Compound	Space group	System	Method	B0 [GPa]
InMg2N	P63/mmc	-	DFT (r2SCAN)	66
HgCd2Se3	Imm2	-	r2SCAN+rVV10	54
Ga2Co3Y	P6/mmm	-	DFT (r2SCAN)	131
Cu3TiS4	P-43m	-	DFT (PBEsol)	38
Rb3K2IO6	C2/m	-	DFT (r2SCAN)	40
Y6As2P3Se	C2/m	-	DFT (r2SCAN)	87
AuGdF6	R-3	-	DFT (PBEsol)	7
Al2Pd9Ti	P4/mmm	-	DFT (r2SCAN)	186
Al2AgSe4	P-42m	in the AgAl2Te4 lattice	DFT (PBEsol)	13
Sn3Os2FeNb3Li3	Imm2	-	MACE-MPA-0 (machine-learned potential)	177